{"formula": "Sr₃Rh₂Cu", "sg": "No. 167", "xc": "HSE12s", "density of electronic states g(E) within roughly 0.4 eV on either side of the Fermi level [states/eV per atom]": 0.383}
{"formula": "Nb₂AlSn₃", "sg": "No. 43", "xc": "PBEsol", "density of electronic states g(E) within roughly 0.4 eV on either side of the Fermi level [states/eV per atom]": 0.541}